Hf3TiCN3 (Pmmm); PET-OMAD-S (machine-learned potential); lowest Γ-point phonon frequency excluding acoustic modes (imaginary reported as negative) 126.7 1/cm; αV/3 (300 K) 6.736 10⁻⁶/K; macroscopic Grüneisen parameter at 300 K 1.745; constant-pressure heat capacity at 300 K 155.28 J/(mol K); entropy at 298.15 K 161.84 J/(mol K)